First-principles data

Task: estimate the DFT (r2SCAN) result for GdO2 (C2/m).
Answer: energy lowering from the most stable collinear to a spiral spin structure 0.0 meV per magnetic atom, spin-spiral rotation angle per unit length 0 ° per nm and spin-spiral turn angle between the closest neighbors that turn, measured from collinear alignment 0.00 °